Calculated properties

r2SCAN run on magnesium monosulfide (MgS) (space group P6₃mc, hexagonal) finished: elastic tensor component C11 = 90.6 GPa, elastic tensor component C12 = 50.1 GPa, elastic tensor component C13 = 39.8 GPa, elastic tensor component C33 = 98.2 GPa, elastic tensor component C44 = 18.7 GPa
r2SCAN+rVV10 run on MgTiO₃(0001) [R3̄] with an AcH₂(111) [Fm3̄m] overlayer (remark: this method failed a lab check: work of separation) finished: W_sep = 1.63 J/m²
HSE06 run on 87R-carborundum (space group R3m, rhombohedral), biaxially strained by +2.4% in the (0001) plane (remark: doubtful: the result may have an error that comes from the set-up or the analysis) finished: hole eff. mass (directional harmonic avg.) = 0.561 m_0 [measured: unstrained SiC (4H, P63mc): hole mass 1 m_e (300 K)]
PBEsol run on Ag₃NaS₄Ti (space group P4̄3m, cubic) finished: theoretical smallest valence-to-conduction band gap at the same k-point = 1.875 eV
r2SCAN run on Cu₄Gd₄Rb₂S₉(001) (space group C2/m, monoclinic), RbCuS-terminated, with S beneath, from the bulk band edges finished: surface ionization energy = 4.04 eV
r2SCAN+rVV10 run on Bi₃InPd (space group C2/m, monoclinic) finished: abs. cross section per particle volume (small sphere in water, 400–700 nm) = 11 μm²/μm³, abs. cross section per particle volume (small sphere in water, 700–1350 nm) = 3.0 μm²/μm³
r2SCAN run on FN₂Rb₂ (space group C2/m, monoclinic) finished: cohesive energy of the solid = 3.63 eV/atom, crystallographic density D_x = 3.31 g cm⁻³
r2SCAN+rVV10 run on Cl₄CuRb₃ (space group Pmn2₁, orthorhombic) finished: ⟨V_Bader⟩(Rb) = 28.3 Å3, ⟨V_Bader⟩(Cu) = 15.3 Å3, ⟨V_Bader⟩(Cl) = 36.2 Å3
HSE06+BSE run on lead zirconium oxide (PbZrO₃) (space group R3̄c, rhombohedral) finished: n(589 nm) with excitonic effects = 2.725 [measured: PbZrO3 (Pbam): refractive index 2.18 (at 589 nm, middle principal value)]
r2SCAN+rVV10 with HSE06 band edges run on thallium bismuth ditelluride (TlBiTe₂) (space group R3̄m, rhombohedral), Bi(Tl) defect, optimal growth conditions for forming the defect (remark: further charges may be stable) finished: ΔH_f (E_F = E_VBM + E_g/2) = 0.43 eV
r2SCAN run on CaB2S4 (space group Cccm) finished: m_e* along c = 0.53 m_0, b-axis electron effective mass = 0.60 m_0, electron mass parallel to the a-axis = 0.69 m_0
r2SCAN+rVV10 run on AlAs₃Sr₃ (space group Cmce, orthorhombic), V(Sr)× defect, 8f position, fractional coordinates 0, 0.17, 0.15, strontium-rich environment finished: defect formation enthalpy ΔH_f = 4.78 eV
r2SCAN with spin–orbit coupling run on barium orthoborate (Ba₃(BO₃)₂) (space group R3̄c, rhombohedral), n-type carriers finished: absolute Seebeck coefficient S(T = 300 K) at doping level N = 1e+18 cm⁻³ = -416 μV/K, absolute Seebeck coefficient S(T = 300 K) at doping level N = 1e+19 cm⁻³ = -230 μV/K, absolute Seebeck coefficient S(T = 300 K) at doping level N = 1e+20 cm⁻³ = -130 μV/K, absolute Seebeck coefficient S(T = 300 K) at doping level N = 1e+21 cm⁻³ = -96 μV/K
r2SCAN run on AcAmB₁₂ (space group P4/mmm, tetragonal) finished: density of states at the Fermi level with spin-orbit coupling = 0.12 per eV per atom
r2SCAN run on In₂O₅Sn (space group Pnma, orthorhombic), 300 K finished: 50% quantile of the κ_L-weighted phonon frequency distribution for a 100 nm grain size = 62 cm-1, 90% quantile of the κ_L-weighted phonon frequency distribution for a 100 nm grain size = 299 cm-1
r2SCAN run on Cs₂O₁₂Ru₃U (space group R3̄m, rhombohedral) finished: magnitude of the Ru quadrupole coupling constant = 89.9 MHz, highest Ru NQR frequency = 25.9 MHz
HSE06 run on La₂NiO₁₂Sr₂W₂ (space group R3̄m, rhombohedral), at a pressure of 10 GPa finished: theoretical E_gap = 3.82 eV
r2SCAN run on Mo₃NiTi₄ (space group Pmmm, orthorhombic) finished: elastic tensor component C44 = 69.8 GPa, elastic tensor component C55 = 34.3 GPa, elastic tensor component C66 = 28.6 GPa
r2SCAN with HSE06 band edges run on strontium molybdate(VI) (SrMoO₄) (space group P2₁/c, monoclinic), N(O) defect, Wyckoff site 4e at 0.34, 0.6, 0.01, growth conditions giving the lowest defect formation energy (remark: further charges may be stable) finished: ΔH_f (E_F = E_VBM + E_g/2) = 2.46 eV
r2SCAN run on TlCr(PO4)2 (space group R-3) finished: magnetic transition temperature from mean-field theory (MFT) = 204 K, paramagnetic Curie–Weiss temperature = 204 K, spin wave (SW) bandwidth W_SW = 145 meV
r2SCAN run on FeHfNiSi₂(100) (space group I4̄m2, tetragonal), 7.4 Å thick film (remark: doubtful) finished: surface formation energy = 2.36 J/m²
r2SCAN run on Ag₃PdY₄ (space group P4/mmm, tetragonal) finished: elastic tensor component C11 = 114 GPa, elastic tensor component C12 = 58.5 GPa, elastic tensor component C13 = 61.1 GPa, elastic tensor component C33 = 109 GPa, elastic tensor component C44 = 31.1 GPa, elastic tensor component C66 = 32.6 GPa
r2SCAN+rVV10 run on CoGd₂I₂Si (space group P3m1, trigonal) finished: Co–Si nearest-neighbor distance = 2.33 Å, Gd–Co nearest-neighbor distance = 2.99 Å, Gd–Si nearest-neighbor distance = 2.99 Å, Gd–I nearest-neighbor distance = 3.16 Å
r2SCAN+rVV10 with HSE06 band edges run on ZnO(101̄0) [P6₃mc] on HfO₂(101̄) [P2₁/c] finished: VBM of the film relative to the substrate = 0.25 eV, CBM of the film relative to the substrate = -2.89 eV [measured: the interface of ZnO with HfO2: conduction band offset 2.29 eV (HfO2's edge is the higher)]
r2SCAN+rVV10 with HSE06 band edges run on Cd₂MgTe₃ (space group Cc, monoclinic), Mg(Cd) defect, 4a site at x = 0.0, y = 0.42, z = 0.0, growth conditions giving the lowest defect formation energy finished: ΔH_f (E_F = E_VBM + E_g/2) = 0.01 eV
r2SCAN+U run on Br₇Ce₂Cs (space group Pnma, orthorhombic) finished: elastic shear modulus = 5.5 GPa, E = 14.6 GPa, Poisson's ratio ν = 0.32, crystallographic density D_x = 4.31 g cm⁻³, bulk modulus = 10.5 GPa, A^U = 4.6
r2SCAN+rVV10 run on SSe₂Ti₂ (space group R3̄m, rhombohedral) finished: Ti 3d orbital occupancy per atom = 2.9, DOS-weighted average of E − E_F over occupied Ti 3d states = -3.07 eV, Se 4p orbital occupancy per atom = 4.4, DOS-weighted average of E − E_F over occupied Se 4p states = -3.18 eV, S 3p orbital occupancy per atom = 4.6, DOS-weighted average of E − E_F over occupied S 3p states = -6.12 eV
r2SCAN run on CLaSi₂W₂ (space group P4/mmm, tetragonal) finished: density of states at the Fermi level with spin-orbit coupling = 0.38 per eV per atom, E_coh (SOC) = 6.41 eV/atom
r2SCAN+rVV10 run on BiCa₂EuNa₃Sb₂ (space group Amm2, orthorhombic) finished: mean atomic volume = 29.5 Å³ per atom
PBEsol run on Co₄Cu₃Ti (space group I4/mmm, tetragonal) finished: crystallographic density D_x = 8.751 g cm⁻³, mean NN distance = 2.493 Å, a-axis length = 3.556 Å, lattice parameter c = 14.23 Å, average distance from the Cu site to its 8 nearest neighbors = 2.507 Å
PET-MAD-S 1.6 (machine-learned potential) run on Ca₄Po₃Te (space group Pm3̄m, cubic) finished: polycrystalline shear wave velocity = 2.158 km s⁻¹, Debye temperature from elastic constants = 219.4 K
r2SCAN+rVV10 run on AmAs₂K₃S₈ (space group C2/c, monoclinic) finished: magnetic polarization J = 0.18 T